Computed values

crystal	symmetry	case	method	result
TaV	P63/mmc	-	r2SCAN	permittivity at 633 nm (ε1) 6.5; permittivity at 633 nm (ε2) 36
MoNb₆Ta₅	Cmmm	-	r2SCAN	interband ε2 (3 eV) 19; interband ε2 (5 eV) 22
CuSn₇Zr₁₀	P3̄1m	-	r2SCAN	unscreened plasma energy of free electrons 2.48 eV; least unscreened plasma energy over polarisations 1.79 eV; lowest plasmon 16.08 eV; sunlight absorbed by an opaque piece 49 %; daylight through a 10 nm film 25 %; width of hyperbolic range 0.00 eV
CaLaAuTe3	P21/m	-	r2SCAN+rVV10	elastic constant (C11) 51.8 GPa; elastic constant (C12) 25.5 GPa; elastic constant (C13) 31.3 GPa; elastic constant (C22) 83.2 GPa; elastic constant (C23) 24.3 GPa; elastic constant (C33) 57.3 GPa
MgSnO2(OH)2	P21/c	(001) surface, against: CdTe	r2SCAN+rVV10	surface semilocal ionisation energy 6.90 eV; surface semilocal electron affinity 3.26 eV
CaPtZn₄	F4̄3m	-	r2SCAN shifted to the HSE06 gap	refractive index at long wavelengths 5.05; electronic permittivity 25.5; refractive index at 589 nm 5.57; onset of direct absorption at 1 per μm 1.25 eV; theoretical onset above band gap 1.12 eV; onset of direct absorption at 10 per μm 1.33 eV
CsH₄Y	P4/nbm	-	r2SCAN	density 3.68 g/cm³; cohesive energy 2.78 eV/atom
B₄LuOs	Pbam	-	r2SCAN	unscreened plasma energy of free electrons 3.05 eV; least unscreened plasma energy over polarisations 2.76 eV; lowest plasmon 22.48 eV; sunlight absorbed by an opaque piece 55 %; daylight through a 10 nm film 34 %; width of hyperbolic range 0.00 eV